DFT results

| Formula | Space group | Theory | Result |
|---|---|---|---|
| V₂ZrTe₆ | C2/m | r²SCAN+rVV10 | magnetisation 0.15 T; spin polarisation at Fermi level 50 % |
| NpLaO₂S | P3m1 | r2SCAN meta-GGA | magnetisation 0.49 T |
| InRhIrO6 | P-31c | r2SCAN meta-GGA | magnetisation 0.34 T; spin polarisation at Fermi level -100 % |
| MoCs₂I₄Cl₂ | P-1 | r²SCAN+U+rVV10 | magnetisation 0.068 T |
| GdRuGa3 | Pm-3m | r2SCAN meta-GGA | magnetisation 0.31 T; spin polarisation at Fermi level 5 % |
| Cs2Co(SO4)2·6H2O | P21/c | r²SCAN+U | magnetisation 0.097 T |
| Ce₃LiRb₄S₈ | R-3m | r²SCAN+rVV10 | magnetisation 0.026 T; spin polarisation at Fermi level 100 % |
| Zr₆PtCl₁₅ | Im-3m | r²SCAN+rVV10 | magnetisation 0.020 T; spin polarisation at Fermi level 68 % |
| Al₃La₉N₂ | P-3m1 | r2SCAN meta-GGA | magnetisation 0.042 T; spin polarisation at Fermi level 2 % |
| Co₆La₁₂Si | Im-3 | r2SCAN meta-GGA | magnetisation 0.015 T; spin polarisation at Fermi level -3 % |
| TiFe2B4 | Immm | r2SCAN meta-GGA | magnetisation 0.89 T; spin polarisation at Fermi level -10 % |
| MnEuBaS₃ | Cmcm | r²SCAN+rVV10 | magnetisation 0.15 T; spin polarisation at Fermi level 100 % |
| Ni4Pt5 | C2/m | r2SCAN meta-GGA | magnetisation 0.54 T; spin polarisation at Fermi level -70 % |
| Ni₃Co₂Fe | P2₁/m | r2SCAN meta-GGA | magnetisation 1.54 T; spin polarisation at Fermi level -69 % |
| PuCuSrSe₄ | P2₁/m | r2SCAN meta-GGA | magnetisation 0.30 T; spin polarisation at Fermi level 79 % |
| Y2CoMnO6 | P21/c | r²SCAN+U | magnetisation 0.64 T |